Computed values

- SrZn3In9 in C2/m: r2SCAN interband ε2 at 3 eV 7.1, interband ε2 at 5 eV 1.5
- Ca2CuGa6 in P-3m1: r2SCAN principal component of the electric field gradient at the calcium site 1.17 ×10²¹ V/m², asymmetry parameter of the electric field gradient at Ca 0.00, magnitude of CQ(Ca) 1.16 MHz, highest Ca NQR frequency 0.248 MHz, principal component of the electric field gradient at the copper site -0.71 ×10²¹ V/m², asymmetry parameter of the electric field gradient at Cu 0.00
- LaMg6In4 in #187: r2SCAN K0 47 GPa
- Sr2SnS4 in Ama2, Sr on Sn's site: r²SCAN+rVV10 with HSE06 band edges charge-state transition level (+3/+2) referenced to the VBM 0.47 eV, charge-state transition level (+3/+2) under the CBM 3.14 eV, charge-state transition level (+2/0) referenced to the VBM 1.18 eV, charge-state transition level (+2/0) under the CBM 2.43 eV, charge-state transition level (0/−2) referenced to the VBM 1.56 eV, charge-state transition level (0/−2) under the CBM 2.04 eV